Computed values

We ran PET-OMat-S (machine-learned potential) on Hg2Zn5Se2Te5 in R3m and found that its elastic stiffness c44 is 16.13 GPa, its Poisson's ratio from the Hill-averaged bulk and shear moduli is 0.308, its polycrystalline longitudinal sound velocity is 3.275 km s⁻¹, its isotropic aggregate VS is 1.723 km s⁻¹ and its Debye temperature from elastic constants is 184.9 K. We ran r2SCAN+rVV10 on C17H16O3 in P21 and found that its effective electron mass in the b direction is 1.6 m_e and its me* along [101] is 1.8 m_e. We ran r2SCAN meta-GGA on Be12Cr in I4/mmm (remark: without LO-TO splitting) and found that its highest optical phonon frequency at Γ is 889 cm⁻¹. When electrons in ClGa4La3 in I4/mcm is calculated with HSE06 with spin–orbit coupling, the S at carrier concentration 1e+18 cm⁻³ and T = 600 K is -3 μV/K, the S at carrier concentration 1e+19 cm⁻³ and T = 600 K is -3 μV/K, the S at carrier concentration 1e+20 cm⁻³ and T = 600 K is -3 μV/K and the S at carrier concentration 1e+21 cm⁻³ and T = 600 K is 4 μV/K. When AgEuS3Sc in C2/m is calculated with HSE06 hybrid DFT, the calculated energy band gap is 0.81 eV. We ran r2SCAN meta-GGA on FeGa2Hf3Zr3 in P-62m and found that its EFG tensor eigenvalue Vzz for Hf is -19.5 ×10²¹ V/m², its electric field gradient asymmetry η at the hafnium nucleus is 0.44, its Hf NQCC (absolute value) is 1592 MHz, its highest ν_NQR(Hf) is 334 MHz, its EFG tensor eigenvalue Vzz for Zr is 2.08 ×10²¹ V/m² and its electric field gradient asymmetry η at the zirconium nucleus is 0.36. When Ba2CaMg9 in R-3m is calculated with r2SCAN meta-GGA, the bare plasma frequency ωpl is 3.60 eV, the RMS Fermi velocity is 4.43 ×10⁵ m/s, the interconnect figure of merit ρλ is 18.2 ×10⁻¹⁶ Ω m², the ħω_p,min is 3.35 eV, the highest plasma frequency ωp in any direction is 3.72 eV and the resistivity–mean free path product along the best axis is 17.7 ×10⁻¹⁶ Ω m². We ran GGA-PBEsol on LaHfPd2Ga2 in P-3m1 and found that its lowest zone-centre optic mode frequency (negative when imaginary) is 75.02 cm⁻¹, its ab-plane electron-phonon resistivity at room temperature is 68.96 μΩ·cm, its phonon-limited resistivity along the c axis at room temperature is 108.0 μΩ·cm, its electron-phonon coupling constant λ is 0.926 and its electron mean free path (EMFP) at room temperature is 2.195 nm. When Ca2Cu6La in P6/mmm is calculated with r2SCAN, from the optical spectrum, the plasma frequency of the conduction electrons is 4.70 eV. When V9O22 in P21/m is calculated with r2SCAN+U, the elastic constant C44 is 36.6 GPa, the elastic constant C55 is 22.6 GPa, the elastic constant C66 is 49.1 GPa, the elastic constant C15 is 4.0 GPa, the elastic constant C25 is 8.0 GPa and the elastic constant C35 is 0.2 GPa. When Fm-3m Pd(111) on Fd-3m Lu2Sn2O7(110) is calculated with r2SCAN+rVV10 with HSE06 band edges (remark: this method failed a lab check: a barrier's change between two metals on one substrate), the Ec − EF at the interface is 1.68 eV and the EF − Ev at the interface is 2.77 eV. When substitutional Si on the P site (SiP) in AgP15 in P-1 (lattice site 2i, frac. coords [0.37, 0.55, 0.63]) is calculated with r2SCAN+rVV10 with HSE06 band edges, the ZPL energy for electron capture by the 0 charge state is 0.91 eV, the lattice relaxation energy for electron capture by the 0 charge state is 0.13 eV, the average phonon energy for electron capture in charge state 0 is 31 meV, the S (Huang–Rhys, lower bound) for e⁻ capture at q = 0 is 4.2, the classical electron capture barrier for charge state 0 is 1.16 eV and the emission peak energy for radiative electron capture in charge state 0 is 0.78 eV. We ran r2SCAN+rVV10 on Ba2CuIO2 in P21/m and found that its formation enthalpy is -2.16 eV atom⁻¹. When Fe3Hf5 in P4/mmm is calculated with r2SCAN with spin–orbit coupling, the magnetocrystalline anisotropy coefficient is 7.27 MJ/m³, the hardness parameter κ is 9.38, the theoretical limit of the magnetic energy product (BH)_max is 21 kJ/m³ and the μ₀M_spin is 0.32 T. We ran r2SCAN+rVV10 on C24H31BN9Tl in R3m and found that its formation enthalpy is -0.06 eV atom⁻¹. When KCr(SO4)2 in P-3 (at 300 K) is calculated with r2SCAN+U, the intragrain lattice thermal conductivity along c for a grain size of 100 nm is 0.60 W/(m·K). When InPtTm in P-62m is calculated with r2SCAN meta-GGA, the mean atoms-in-molecules (AIM) basin volume for Tm is 15.4 Å^3, the mean atoms-in-molecules (AIM) basin volume for Pt is 26.9 Å^3 and the mean atoms-in-molecules (AIM) basin volume for In is 20.6 Å^3. When BGaMn in Cmmm is calculated with r2SCAN meta-GGA (remark: without LO-TO splitting), the highest optical phonon frequency at Γ is 910 cm⁻¹. We ran r2SCAN meta-GGA on substitutional Ru on the Ir site (RuIr) in Al4CoIrNi2 in R-3m (substituted fraction x = 1/4) and found that its ΔE_sub is 0.27 eV. We ran r2SCAN meta-GGA on Y6GaS4 in Cmcm and found that its number of interstitial electrons per formula unit is 0.16. We ran r2SCAN with HSE06 band edges on a CoSi2/Si(110) Schottky contact, with interfacial Pd (remark: this method failed its lab check) and found that its Ec − EF at the interface is 0.58 eV and its EF − Ev at the interface is 0.54 eV. We ran HSE06 with spin–orbit coupling on electrons in pyrochlore In2O7Pt2 and found that its S at carrier concentration 1e+18 cm⁻³ and T = 600 K is -501 μV/K, its S at carrier concentration 1e+19 cm⁻³ and T = 600 K is -308 μV/K and its S at carrier concentration 1e+20 cm⁻³ and T = 600 K is -158 μV/K. We ran PET-OMat-S (machine-learned potential) on TiAl5TaRe2 in Cm and found that its lowest zone-centre optic mode frequency (negative when imaginary) is 77.03 cm⁻¹. We ran HSE06 hybrid DFT on AuSnSb in P3m1 and found that its cell volume per atom is 24.9 Å^3/atom. When Mg4Zn3 in R-3 is calculated with r2SCAN meta-GGA, the reflectivity (450 nm) is 83 %, the reflectivity (550 nm) is 82 %, the reflectivity (633 nm) is 79 % and the reflectivity (650 nm) is 81 %. When a dilute La solute in N6YZr4 in Cmcm is calculated with r2SCAN meta-GGA, the dilute heat of solution of La is -2.82 eV, the enthalpy of solution of La at saturation is 0.14 eV and the La solute misfit volume ΔV is 5.5 Å^3. We ran r2SCAN meta-GGA on CaNiZn4 in Pmma and found that its shear modulus is 26.4 GPa, its elastic modulus (E) is 70.2 GPa, its Poisson's ratio is 0.33, its density is 5.98 g/cm³, its B is 67.8 GPa and its A^U is 1.5. We ran r2SCAN with spin–orbit coupling on AgAl2CuTe4 in I-4 and found that its Seebeck coefficient α at 900 K without doping is -432 μV/K. When NiO13Te6 in R-3 is calculated with r2SCAN+U (remark: without LO-TO splitting), the highest optical phonon frequency at Γ is 780 cm⁻¹. When Cs2CuAmCl6 in Fm-3m is calculated with r2SCAN+rVV10, the cell volume per atom is 28.3 Å^3/atom. When C2Hf2Zr in R-3m is calculated with r2SCAN meta-GGA (remark: metallic, and in good metals electrons carry most of the heat), the electron thermal conductivity at room temperature via the Wiedemann–Franz relation (PBEsol including spin–orbit interaction) is 35 W/(m·K), the Pugh's ductility index (B/G) is 2.32, the longitudinal sound velocity is 4.99 km s⁻¹, the vt is 2.61 km s⁻¹, the Debye velocity is 2.92 km s⁻¹, the θ_Debye is 351 K and the theoretical minimum κL is 0.93 W/(m·K). When tetragonal perovskite O3SrZr is calculated with r2SCAN meta-GGA, the Γ-point frequency of the computational cell's topmost phonon branch is 807.7 cm⁻¹.